{"compound": "ZnHg₂Te₃", "space_group": "Imm2", "method": "r2SCAN+rVV10", "B0 [GPa]": 46}
{"compound": "cadmium metatitanate (CdTiO₃)", "space_group": "Pmc2₁", "method": "r2SCAN meta-GGA", "electric field gradient Vzz at Ti [×10²¹ V/m²]": 0.81, "ηQ(Ti)": 0.47, "absolute value of the nuclear quadrupole coupling constant of titanium [MHz]": 4.86, "Ti NQR frequency ν_NQR (highest line) [MHz]": 1.02}
{"compound": "cobalt arsenide sulfide (CoAsS)", "space_group": "Pmn2₁", "method": "r2SCAN with spin–orbit coupling", "remark": "The undoped crystal's own electrons and holes change the coefficient by 10 μV/K or more up to 10¹⁹ per cm³ at 300 K, up to 10²⁰ at 600 K and up to 10²⁰ at 900 K, and the second set's often at heavier doping and lower temperature too. Those values hang on the gap, and on giving electrons and holes the same relaxation time. r2SCAN usually makes a gap too narrow. HSE06 gives these bands a gap of 0.78 eV", "intrinsic carrier concentration at room temperature [per cm³]": 4.9e+18, "intrinsic carrier concentration at 600 K [per cm³]": 3e+19, "intrinsic carrier concentration at 900 K [per cm³]": 7.8e+19}
{"compound": "VLuO₃ perovskite", "method": "r2SCAN+U shifted to the HSE06 gap", "static refractive index n(0)": 2.19, "optical dielectric constant": 4.79, "n at 589 nm": 2.30, "long-wavelength Δn": 0.086, "double refraction for 589 nm light": 0.152, "photon energy at which the direct absorption coefficient reaches 1 μm⁻¹ [eV]": 2.49}
{"compound": "PbRb₆F₁₂", "space_group": "R-3", "method": "r2SCAN meta-GGA", "plasma frequency [eV]": 0.14, "square root of the mean-square Fermi velocity [×10⁵ m/s]": 0.13, "figure of merit ρ0λ [×10⁻¹⁶ Ω m²]": 319, "lowest free-carrier plasma energy [eV]": 0.11, "Drude plasma energy (maximum over directions) [eV]": 0.16, "product of resistivity and electron mean free path along the most favourable axis [×10⁻¹⁶ Ω m²]": 278}
{"compound": "Pu₂AgS₄", "space_group": "Fd-3m", "method": "r2SCAN+rVV10", "average QTAIM atomic volume of Ag [Å³]": 24.2, "average QTAIM atomic volume of Pu [Å³]": 19.4, "average QTAIM atomic volume of S [Å³]": 29.3}
{"compound": "Pd₁₃B₂", "space_group": "P-1", "method": "r2SCAN meta-GGA", "number of electrons in occupied 4d states per Pd atom": 9.3, "occupied Pd 4d band center relative to the Fermi level [eV]": -2.50, "number of electrons in occupied 2p states per B atom": 2.2, "occupied B 2p band center relative to the Fermi level [eV]": -4.96}
{"compound": "ZrNi4Si2", "space_group": "P42/mnm", "method": "r2SCAN meta-GGA", "number of electrons in occupied 4d states per Zr atom": 3.2, "occupied Zr 4d band center relative to the Fermi level [eV]": -2.75, "number of electrons in occupied 3d states per Ni atom": 8.9, "occupied Ni 3d band center relative to the Fermi level [eV]": -2.27, "number of electrons in occupied 3p states per Si atom": 3.1, "occupied Si 3p band center relative to the Fermi level [eV]": -4.15}
{"compound": "huntite-type gadolinium aluminium borate", "method": "r2SCAN meta-GGA", "vibrational free energy F_vib at T = 50 K [meV/atom]": 108, "vibrational free energy F_vib at T = 100 K [meV/atom]": 108, "vibrational free energy F_vib at T = 200 K [meV/atom]": 103, "vibrational free energy F_vib at T = 298 K [meV/atom]": 93, "vibrational free energy F_vib at T = 600 K [meV/atom]": 36, "vibrational free energy F_vib at T = 1000 K [meV/atom]": -90}
{"compound": "Ni₅Ir", "space_group": "P-62m", "system": "at 4 GPa", "method": "AM05", "electronic density of states near the Fermi level (within about 0.2 eV) [states/eV per atom]": 1.598, "spin polarization near EF [%]": -52.06, "largest atomic spin magnetic moment [μB]": 0.691}
{"compound": "Cu₂NiMg₄", "space_group": "R-3m", "method": "r2SCAN meta-GGA", "ρ × λ (worst axis) [×10⁻¹⁶ Ω m²]": 13.9}
{"compound": "ZnCdSb₂", "space_group": "Pca2₁", "system": "temperature: 600, bands: hse06, carriers: holes, doping: 19", "method": "r2SCAN's bands fitted to HSE06's (with spin-orbit coupling)", "energy gap Eg of the band structure used, at the HSE06+SOC level [eV]": 0.38}
{"compound": "Cd₄MgSe₅", "space_group": "I-4", "system": "vanadium incorporated on the magnesium sublattice", "method": "r2SCAN+rVV10 with HSE06 band edges", "PL FWHM (300 K, hole capture, initial charge 0) [eV]": 0.31}
{"compound": "Pb₄GeS₅", "space_group": "I4", "system": "-1.6% biaxial strain in the (001) plane", "method": "PET-OMAD-S (machine-learned potential)", "volume per atom [Å³ per atom]": 24.0}
{"compound": "Ag₅PO₄Te", "space_group": "P4/nmm", "method": "r2SCAN meta-GGA", "square root of the c-axis mean-square displacement (MSD) of Ag at 298 K [Å]": 0.133, "r.m.s. amplitude of thermal vibration of Ag transverse to the c-axis at T = 298 K [Å]": 0.150, "square root of the c-axis mean-square displacement (MSD) of P at 298 K [Å]": 0.108, "r.m.s. amplitude of thermal vibration of P transverse to the c-axis at T = 298 K [Å]": 0.094, "square root of the c-axis mean-square displacement (MSD) of O at 298 K [Å]": 0.127, "r.m.s. amplitude of thermal vibration of O transverse to the c-axis at T = 298 K [Å]": 0.114}
{"compound": "CuNi₆B₂", "space_group": "Immm", "method": "r2SCAN meta-GGA", "ΔEf [eV atom⁻¹]": -0.14}
{"compound": "CuC₆O₄N₈H₄", "space_group": "P-1", "method": "r2SCAN+rVV10", "Pugh ratio (K/G)": 2.19, "longitudinal sound velocity [km/s]": 4.45, "shear wave velocity [km/s]": 2.37, "average sound velocity [km/s]": 2.65, "Debye temperature θD [K]": 358, "amorphous limit of the lattice thermal conductivity [W/m-K]": 1.1}
{"compound": "potassium pyrotellurite (K₂Te₂O₅)", "space_group": "P2₁/c", "system": "at 300 K", "method": "r2SCAN meta-GGA", "lattice thermal conductivity κL in the a direction [W/m-K]": 1.0, "b-axis lattice thermal conductivity [W/m-K]": 0.94, "lattice thermal conductivity along [001] [W/m-K]": 1.4}
{"compound": "Be2GeO4", "space_group": "R-3", "method": "Slack's formula on r2SCAN's elastic constants", "Slack-model lattice thermal conductivity κL at room temperature [W/m-K]": 5.8}
{"compound": "URbO₃Cl", "space_group": "P2₁/m", "method": "r2SCAN meta-GGA", "band center of the strongest IR absorption [cm⁻¹]": 374, "band strength A of the most intense IR absorption [km/mol]": 1269, "total infrared intensity [km/mol]": 3522, "maximum polar-mode LO frequency ωLO [cm⁻¹]": 910}
{"compound": "cubic KZnF₃ (110) covered by orthorhombic CaAg (001)", "method": "r2SCAN+rVV10 with HSE06 band edges", "remark": "this method failed a lab check: a barrier's change between two metals on one substrate", "n-SBH [eV]": 1.40, "p-SBH [eV]": 4.98}
{"compound": "PdPt2Bi", "space_group": "Imma", "method": "r2SCAN meta-GGA", "electric field gradient Vzz at Pd [×10²¹ V/m²]": 5.61, "ηQ(Pd)": 0.50, "absolute value of the nuclear quadrupole coupling constant of palladium [MHz]": 89.6, "Pd NQR frequency ν_NQR (highest line) [MHz]": 25.7, "electric field gradient Vzz at Bi [×10²¹ V/m²]": -13.0, "ηQ(Bi)": 0.96}
{"compound": "Ni₂ErB₂", "space_group": "C2/c", "method": "r2SCAN meta-GGA", "CIELAB lightness": 76, "a* value": -2, "b* value": 6, "colour coordinate C* (CIELAB)": 6}
{"compound": "In₃AsP₂", "space_group": "Cc", "system": "arsenic vacancy (V_As), in the growth that favours it most", "method": "r2SCAN+rVV10 with HSE06 band edges", "remark": "further charges may be stable", "formation energy in the +1 charge state with the Fermi level at the valence band maximum [eV]": 1.55, "formation energy in the 0 charge state with the Fermi level at the valence band maximum [eV]": 2.28, "formation energy in the -1 charge state with the Fermi level at the valence band maximum [eV]": 2.92, "formation energy in the -2 charge state with the Fermi level at the valence band maximum [eV]": 4.47, "formation energy in the -3 charge state with the Fermi level at the valence band maximum [eV]": 6.02}
{"compound": "Sc2S3-type diytterbium triselenide", "method": "r2SCAN+rVV10", "real permittivity ε′ at 633 nm": 3.1, "dielectric loss factor ε″ at 633 nm wavelength": 1.6}
{"compound": "(100) AlIn₂PAs₂ surface", "space_group": "I-4m2", "system": "4.2 Å film", "method": "GGA-PBEsol", "surface EA [eV]": 3.68}
{"compound": "Tl₂Mg₅", "space_group": "Ibam", "method": "r2SCAN meta-GGA", "unscreened plasma energy of the conduction electrons [eV]": 5.15, "lowest of the three principal unscreened plasma energies [eV]": 4.89, "lowest plasmon energy ħω_pl [eV]": 10.99, "localized surface plasmon resonance quality factor −ε1/ε2 at 633 nm": 0.89, "fraction of incident sunlight absorbed by an opaque specimen [%]": 26, "visible light transmittance of a 10 nm film [%]": 13}
{"compound": "TiCrSiC₃", "space_group": "P3m1", "system": "on the lattice of WTiSiC3", "method": "GGA-PBEsol", "B0 [GPa]": 144}
{"compound": "(101) Pt₄Pd₃Fe surface", "space_group": "I4/mmm", "system": "half a plane of Pd termination above Pt, Pd and Pt", "method": "r2SCAN meta-GGA", "vacuum work function [eV]": 5.07}
{"compound": "silicon(IV) selenide (SiSe₂)", "space_group": "P2₁/c", "system": "silicon on the selenium site (Si_Se), site 4e at 0.16 0.03 0.2, in the growth that favours it most", "method": "r2SCAN+rVV10 with HSE06 band edges", "defect formation energy E^f for a mid-gap Fermi level [eV]": 2.08}
{"compound": "L12 SnNi₃", "space_group": "Pm-3m", "system": "at 300 K", "method": "r2SCAN meta-GGA", "median mean free path Λ of thermal energy carriers [nm]": 13, "median velocity of the phonons responsible for heat conduction [km/s]": 2.5, "κ-weighted median phonon relaxation time [ps]": 5.0}
{"compound": "fluorite-type SnO2", "space_group": "Fm-3m", "observed": "SnO2 (phase not stated): band gap 3.5 eV (approximate value, undoped n-type)", "method": "HSE06 hybrid DFT", "calculated electronic band gap [eV]": 1.62}